r²SCAN gives Y2ScMg (space group Imm2) a magnetic moment of 0.00 μB per atom.
r²SCAN with HSE06 band edges gives C on O's site in Cd2P6O17 (space group P21/c) (site 2a at 0 0 0, in the growth that favours it most) (remark: By its imaginary polar vibration the perfect crystal would distort at 0 K, and these numbers are for the undistorted form) a formation energy with Fermi level at valence band top (charge +1) of 1.96 eV, a formation energy with Fermi level at valence band top (charge 0) of 3.89 eV, a formation energy with Fermi level at valence band top (charge -1) of 7.46 eV and a formation energy with Fermi level at valence band top (charge -2) of 12.42 eV.